Q: What does DFT-r2SCAN give for potassium indium tungstate (P-3m1)?
A: The cell volume V is 213.6 Å³ and the number of formula units Z is 1.

Task: estimate the DFT-r2SCAN result for Na3ScO3 (P63/mcm).
Answer: conventional cell volume 203.0 Å³, number of formula units Z 2 and volume per atom 14.50 Å³

Task: estimate the mBEEF result for bismuth oxyselenide (I4/mmm).
Answer: conventional cell volume (10 atoms) 186.4 Å³ and volume per atom 18.64 Å³

Task: estimate the r2SCAN+SOC result for lead diselenide (P4_2/mnm).
Answer: unit-cell volume 185.9 Å³ and number of atoms in the cell 6